| Crystal | Symmetry | Method | Remark | Result |
|---|---|---|---|---|
| Au4Zn5 | I4/mmm | DFT-r2SCAN | - | unit cell volume 279.5 Å³; number of atoms in the cell 18; volume per atom 15.53 Å³ |
| ordered Al0.625In0.375 | Amm2 | PET-MAD-S 1.6 (machine-learned potential) | doubtful: it relaxed to a cell whose proportions differ from the given one's by over 8% | cell volume V 345.1 Å³; number of atoms in the cell 16 |
| BiCoLa4Sb | Amm2 | vdW-DF-cx | - | unit cell volume 409.2 Å³; number of formula units Z 2 |
| NbW | Pm-3m | revPBE | - | volume of the unit cell (2 atoms) 34.34 Å³ |